With r²SCANh, we obtain for KMnTe2 (I-4m2, #119) a unit cell volume of 272.6 Å³, a number of atoms in the cell of 8 and a volume per atom of 34.08 Å³.

Calculations on FrCsAgInCl6 (F-43m) with PBEsol yield a unit cell volume (40 atoms) of 1126 Å³.

With PBEsol, we obtain for ZrNbMoPd (F-43m, #216) a volume of the conventional unit cell of 272.3 Å³ and a number of formula units Z of 4.

With MACE-MPA-0 (machine-learned potential), we obtain for NpCuSbO (P4/nmm, #129) a unit-cell volume of 147.3 Å³ and a number of atoms in the cell of 8.